DFT results

crystal & symmetry & case & method & result \\
\hline
tetragonal MoU$_2$ & I4/mmm & - & PBE & D$_{calc}$ 16.64 g cm⁻³; E$_{compound}$ − E$_{competing}$ phases 80 meV per atom; cohesion energy 6.21 eV atom⁻¹; density of states at the Fermi energy 2.47 per eV per atom \\
rutile SnO$_2$ & - & biaxially strained by +1.5% in the (001) plane, cell otherwise fixed & TPSS & harmonic mean of the directional hole effective masses 1.454 m_e; energy relative to the unstrained structure 6.133 meV per atom; mean in-plane stress σ$_∥$ (positive = tensile) 5.361 GPa \\